Ca2 Ge1 Mn1 O6 (space group P2<sub>1</sub>/c, #14), T = 600 K
functional: r²SCAN+U
median mean free path (MFP) of heat-conducting phonons: 15 nm
κ-weighted median phonon speed: 4.4 km s⁻¹
median lifetime of heat-carrying phonons: 3.5 ps

Cu4 Dy4 K2 Se9 (space group C2/m, #12)
functional: r2SCAN
bulk modulus B<sub>0</sub>: 51 GPa

As5 Cs3 O9 (space group P31m, #157), valence-band holes
functional: r²SCAN + spin-orbit coupling
maximum PF/τ at 300 K: 11 ×10¹⁰ W/(m K² s)
maximum PF/τ at 600 K: 11 ×10¹⁰ W/(m K² s)
maximum PF/τ at 900 K: 9.3 ×10¹⁰ W/(m K² s)

Co7 Se8 (space group P3<sub>1</sub>21, #152)
functional: r2SCAN
bulk modulus B<sub>0</sub>: 89 GPa

AlAsP (P fraction 0.125)/GaAsP (P fraction 0.1875) heterojunction, pseudomorphic on GaAs(001)
functional: HSE06 + spin-orbit coupling
conduction band discontinuity ΔE<sub>c</sub> (positive if higher in GaAs<sub>0.8125</sub>P<sub>0.1875</sub>): 0.061 eV
valence band discontinuity ΔE<sub>v</sub> (positive if higher in AlAs<sub>0.875</sub>P<sub>0.125</sub>): -0.575 eV
computed E<sub>g</sub>(AlAs<sub>0.875</sub>P<sub>0.125</sub>): 1.974 eV
computed E<sub>g</sub>(GaAs<sub>0.8125</sub>P<sub>0.1875</sub>): 1.459 eV

SrMg<sub>2</sub>As<sub>2</sub> (0001) covered by WSi<sub>2</sub> (110)
functional: r²SCAN+rVV10 with HSE06 band edges
remark: this method failed a lab check: a barrier's change between two metals on one substrate
Schottky barrier to the conduction band: 0.41 eV
Schottky barrier to the valence band: 1.44 eV

Co5 Fe4 (space group I4/mmm, #139)
functional: r2SCAN
charge-current spin polarization P<sub>j</sub> (majority spin positive): 82 %
lowest plasma frequency ω<sub>p</sub> along any direction: 6.68 eV
largest principal value of the plasma frequency tensor: 6.85 eV
resistivity × mean free path (ρλ): 10.1 10⁻¹⁶ Ω m²
ρλ figure of merit along the optimum axis: 9.2 10⁻¹⁶ Ω m²
ρλ along the worst axis: 12.6 10⁻¹⁶ Ω m²

ramsdellite manganese dioxide (space group Pnma, #62)
functional: r²SCAN + spin-orbit coupling
MAE density: 0.35 MJ/m³
MCA energy: 0.066 meV per magnetic atom

Au8 In1 Mg2 (space group Immm, #71)
functional: r2SCAN
EFG V<sub>zz</sub> (Mg): -1.36 ×10²¹ V/m²
Mg-site field-gradient asymmetry parameter: 0.32
Mg NQCC (absolute value): 6.55 MHz
highest ν<sub>NQR</sub>(Mg): 1.93 MHz
EFG V<sub>zz</sub> (In): 13.2 ×10²¹ V/m²
In-site field-gradient asymmetry parameter: 0.24

orthorhombic CaZrO3 (space group Pnma)
functional: perturbation theory (r²SCAN)
electronic dielectric constant supplied to AMSET: 4.3

Cl6 Np1 Tl3 (space group P2<sub>1</sub>/c, #14)
functional: r²SCAN+U
magnetization M: 0.40 μ_B/atom

Cu2 Na1 Se4 Ta1 (space group P-42m, #111)
functional: r²SCAN+rVV10
Cu NQCC (absolute value): 6.58 MHz
highest ν<sub>NQR</sub>(Cu): 3.59 MHz
EFG V<sub>zz</sub> (Ta): 10.4 ×10²¹ V/m²
Ta-site field-gradient asymmetry parameter: 0.00
Ta NQCC (absolute value): 797 MHz
highest ν<sub>NQR</sub>(Ta): 171 MHz